First-principles data

formula	space group	system	method	remark	result
orthorhombic magnesium germanium nitride	Pna2₁	-	r²SCAN shifted to the HSE06 gap	-	refractive index na at 589 nm 2.15; index of refraction along b at a wavelength of 589 nm 2.13; real part of the refractive index for E ∥ c at 589 nm 2.15
Sr₂CuNpS₅	Cmc2₁	-	DFT (r2SCAN)	-	average volume per atom 23.5 Å3/atom
Sr12PdSn5O24	P-1	-	r²SCANh	-	formation energy -2.54 eV atom⁻¹
rhombohedral bismuth selenide	R3̄m	F_Se defect, Wyckoff site 6c, atomic coordinates 0, 0, 0.21	r²SCAN+rVV10 with HSE06 band edges	further charges may be stable	(+/0) level relative to the valence band maximum 0.82 eV; (+/0) level's depth below the conduction band minimum 0.00 eV
pyrochlore scandium disilicate	-	Zr_Sc defect, under the most favorable growth conditions for the defect	r²SCAN with HSE06 band edges	-	formation energy in the +1 charge state with the Fermi level at the valence band maximum -3.08 eV; formation energy in the 0 charge state with the Fermi level at the valence band maximum 1.58 eV; formation energy in the -1 charge state with the Fermi level at the valence band maximum 6.46 eV
IrSiS	P2₁/c	-	DFT (r2SCAN)	-	stiffness coefficient c46 -24.1 GPa
KSbO3-type La₃Ir₃O₁₁	-	-	DFT (r2SCAN)	-	ρ 9.06 g/cm³; formation energy with respect to competing phases -14 meV/atom; cohesive energy per atom 5.99 eV atom⁻¹; DOS at EF 0.24 per eV per atom
CaZn₃O₄	Amm2	-	r²SCAN + SOC	-	undoped Seebeck coefficient at 900 K -769 uV/K
CsKSn₂As₂	P3m1	-	DFT (LDA)	doubtful: it includes the strain energy of another functional's geometry	formation energy -0.40 eV atom⁻¹
La₃AsTe₂	Immm	-	r²SCAN+rVV10	-	average volume per atom 32.3 Å3/atom
Cs₂SrI₂Cl₂	I4/mmm	-	r²SCAN+rVV10	-	shortest Sr–Cl bond length 2.81 Å; shortest Sr–I bond length 3.24 Å; shortest Cs–Cl bond length 3.78 Å
Cu₂Ge₃As₂Te₂	Cmc2₁	-	r²SCAN+rVV10	-	formation energy -0.05 eV atom⁻¹
Ba₃Rh₄In₂	C2/m	-	DFT (r2SCAN)	-	ωp 2.47 eV; root mean square (RMS) electron velocity on the Fermi surface 3.34 ×10⁵ m/s; ρ0 × λ 29.3 ×10⁻¹⁶ Ω m²; minimum plasma energy ħω_p 1.69 eV; plasma frequency along the direction where it is highest 3.03 eV; ρλ along the most favorable axis 20.3 ×10⁻¹⁶ Ω m²
cubic Laves phase TaCo₂	-	-	PBEsol+SOC	-	magnetic moment per atom 0.22 μ_B/atom
Ba₃Y	P6̄m2	-	vdW-DF3-opt1	-	formation energy 0.15 eV atom⁻¹
Al₂In₂PAsSb₂	Cm	[100] axis strained uniaxially by -1%	DFT (r2SCAN)	without LO-TO splitting	highest Γ-point phonon frequency 357 cm⁻¹
Ba2AlTe4	P21/m	-	r²SCAN+rVV10	-	barycentre of the filled part of the Te 5p band referenced to the Fermi energy -2.24 eV
GdMo₂Al₄	I4/mmm	-	DFT (r2SCAN)	-	number of 5d electrons per gadolinium atom in filled states 2.4; barycentre of the filled part of the Gd 5d band referenced to the Fermi energy -2.50 eV; number of 4f electrons per gadolinium atom in filled states 7.0; barycentre of the filled part of the Gd 4f band referenced to the Fermi energy -4.99 eV; number of 4d electrons per molybdenum atom in filled states 5.4; barycentre of the filled part of the Mo 4d band referenced to the Fermi energy -2.19 eV
Ta2WCu	-	(110) film, about 9 Å thick	HISS	-	density of states within about 0.2 eV of the Fermi energy 0.567 states/eV per atom
Co₄CuGa₅	P4/mmm	-	DFT (r2SCAN)	metallic, and in good metals electrons carry most of the heat	ratio of bulk modulus to shear modulus 2.25; vl 5.46 km s⁻¹; vt 2.88 km s⁻¹; mean sound velocity vm 3.22 km s⁻¹; Debye temperature θD 420 K; minimum phonon thermal conductivity 1.2 W/m·K
Hf₃RuRh₂	P4/mmm	-	HSEsol	-	computed Eg 0.00 eV
Ta₅Mn₄Ni	P4/mmm	-	DFT (r2SCAN)	-	average volume per atom 14.2 Å3/atom
Y2CrPt4Ge3	P-4m2	-	DFT (r2SCAN)	-	formation energy -0.89 eV atom⁻¹
Ta₂NbMn₉	P1	-	DFT (r2SCAN)	-	magnitude of the Nb spin magnetic moment with spin-orbit coupling 0.43 μB; total spin moment (SOC included) 4.23 μB per formula unit